When Ge2HgNi8Zn5 in Cmmm is calculated with DFT-r2SCAN, the maximum first-shell bond length around nickel is 3.015 Å.